DFT results

Task: estimate the BLYP result for La3Ni (space group Pnma).
Answer: net magnetic moment 0.00 μB/formula unit

Task: estimate the r²SCAN result for Co4Pt5Zn (space group P4/mmm, tetragonal) (remark: another spin order may be lower).
Answer: net magnetic moment 9.88 μB/formula unit

Q: What does GGA-PBE give for W3FeNi2B (space group Fd-3m, cubic) (remark: another spin order may be lower)?
A: The net magnetic moment is 1.43 μB/formula unit.

Task: estimate the HSE result for Fe9Se8 (space group Fm-3m) (remark: doubtful; another spin order may be lower).
Answer: net magnetic moment 23.17 μB/formula unit

Task: estimate the DFT-LDA result for CoPb2I6 (space group C2/m, monoclinic) (remark: another spin order may be lower).
Answer: net magnetic moment 3.00 μB/formula unit

Q: What does r²SCAN+rVV10 give for InZr4Se8 (space group R-3m, rhombohedral)?
A: The net magnetic moment is 0.00 μB/formula unit.

Q: What does r²SCAN+rVV10 give for SrCrHO2 (space group P42/mmc, tetragonal)?
A: The net magnetic moment is 0.00 μB/formula unit.

Task: estimate the r²SCAN result for Sn3WO6 (space group C2/c, monoclinic).
Answer: net magnetic moment 0.00 μB/formula unit

Task: estimate the GGA-PBEsol result for IrNi8 (space group I4/mmm, tetragonal).
Answer: net magnetic moment 5.71 μB/formula unit

Task: estimate the DFT-LDA result for Hf2ZrVN4 (space group Pmmm) (remark: another spin order may be lower).
Answer: net magnetic moment 0.70 μB/formula unit

Q: What does DFT-LDA give for ZnNi5 (space group P-62m)?
A: The net magnetic moment is 1.75 μB/formula unit.

Q: What does r²SCAN give for Nd3Rh7Sb4 (space group C2/m, monoclinic) (remark: 4f moments left out)?
A: The net magnetic moment is 0.00 μB/formula unit.

Q: What does r²SCAN give for Tl14Fe2O9 (space group P3, trigonal) (remark: another spin order may be lower)?
A: The net magnetic moment is 9.83 μB/formula unit.

Q: What does r²SCAN+rVV10 give for Cs2AuInCl6 (space group Fm-3m, cubic)?
A: The net magnetic moment is 0.00 μB/formula unit.

Task: estimate the GGA-PBEsol result for MgTiIn2 (space group P4/mmm, tetragonal).
Answer: net magnetic moment 0.00 μB/formula unit

Q: What does r²SCAN+U+rVV10 give for MoBrCl3 (space group P-1, triclinic)?
A: The net magnetic moment is 0.00 μB/formula unit.

Task: estimate the r²SCAN result for LaCuO2 (space group P63/mmc, hexagonal).
Answer: net magnetic moment 0.00 μB/formula unit

Task: estimate the GGA-PBE result for w-boron nitride (space group P63mc, hexagonal).
Answer: net magnetic moment 0.00 μB/formula unit

Q: What does r²SCAN give for Nb3Mo3Ir2 (space group R32, rhombohedral)?
A: The net magnetic moment is 0.00 μB/formula unit.

Q: What does r²SCAN give for Ni3In2Bi (space group P6/mmm)?
A: The net magnetic moment is 0.00 μB/formula unit.

Q: What does HSE give for Ag7AuTa4Nb4O24 (space group I4mm, tetragonal)?
A: The net magnetic moment is 0.00 μB/formula unit.

Q: What does r²SCAN give for K2NaFeF6 (space group Fm-3m, cubic) (remark: other calculations of this phase find no net moment)?
A: The net magnetic moment is 5.0 μB/formula unit.

Task: estimate the GGA-PBE result for Sr4HgSn2 (space group R-3m, rhombohedral).
Answer: net magnetic moment 0.00 μB/formula unit

Task: estimate the r²SCAN+rVV10 result for BaNH (barium imide) (space group P4/nmm, tetragonal).
Answer: net magnetic moment 0.00 μB/formula unit

Q: What does PBEsol+SOC give for Mn6GaGe (space group P-6m2, hexagonal)?
A: The net magnetic moment is 18.31 μB/formula unit.

Task: estimate the r²SCAN result for LaScSb (space group I4/mmm).
Answer: net magnetic moment 1.81 μB/formula unit

Task: estimate the optB86b-vdW result for β-hafnium nitride bromide.
Answer: net magnetic moment 0.00 μB/formula unit

Task: estimate the r²SCAN+rVV10 result for Ag3AlP2 (space group P1, triclinic).
Answer: net magnetic moment 0.00 μB/formula unit

Task: estimate the GGA-PBE result for MgCd2Co3O6 (space group Cm, monoclinic) (remark: another spin order may be lower).
Answer: net magnetic moment 9.12 μB/formula unit

Q: What does GGA-PBE give for RbK2Mn2F7 (space group I4/mmm, tetragonal) (remark: not the ground state)?
A: The net magnetic moment is 10.00 μB/formula unit.

Q: What does r²SCAN give for Hf2TaMn3 (space group P63/mmc, hexagonal)?
A: The net magnetic moment is 0.00 μB/formula unit.

Task: estimate the vdW-DF3-opt2 result for Cs2AgF4 (space group Cmce) (remark: in its own antiferromagnetic order).
Answer: net magnetic moment 0.00 μB/formula unit